DFT results

1. WTe<sub>3</sub>O<sub>9</sub> (space group P-3, No. 147): r2SCAN+rVV10 cell volume V 374.7 Å³, number of atoms in the cell 26